DFT results

According to r2SCAN meta-GGA, Cs$_2$SiCl$_5$I (No. 107) has a conduction-band effective mass of 0.62 m_e.
At the r2SCAN+rVV10 level, Ga2I3 (P21/c) shows an energy above hull (E$_{hull}$) of 9 meV atom⁻¹, a cohesive energy per atom of 2.52 eV per atom, a mass density of 4.70 g/cc and a formation energy per atom including spin-orbit coupling of -0.427 eV per atom.